Calculations on MnNi₂Rh₅ (space group I4/mmm, #139) with DFT (r2SCAN) yield a formation energy of -0.09 eV/atom.

Calculations on Sr2Ir2AlSi (space group P4mm) with DFT (r2SCAN) yield a states at Fermi level with spin-orbit coupling of 0.46 per eV per atom.